Calculated properties

Crystal	Symmetry	Theory	Spectral width of the hyperbolic regime [eV]	⟨ε2^inter⟩ (800–2500 nm)
Sr2Zn2In	C2/c	r²SCAN	0.00	45
Pd7InP2	I4/mmm	r²SCAN	0.00	34
La4As3Te	Pmmm	r2SCAN+rVV10	0.00	1.3
LaY2P	R-3m	r2SCAN+rVV10	0.00	30
Ca5Ag4Ge	P4/mmm	r²SCAN	0.00	20
Nb3Au	P4/mmm	r²SCAN	0.00	49
Ca5MgIn6	Immm	r²SCAN	0.00	33
Th2SbN2	I4/mmm	r²SCAN	1.19	1.1
V12Rh3Pt	Pmmm	r²SCAN	0.00	68
Mg2NiIn3	Cmcm	r²SCAN	0.00	48
La2Ga3Al5	P-4m2	r²SCAN	0.00	45
Sc4Ru2RhSn	R-3m	r²SCAN	0.00	47
ThHg2	P63/mmc	r²SCAN	0.00	37
CaPdCuGa	R3m	r²SCAN	0.00	9.3
Mg2Pd5As2	P4/mmm	r²SCAN	0.00	39
SrLa2Zn	P4/mmm	r²SCAN	0.00	35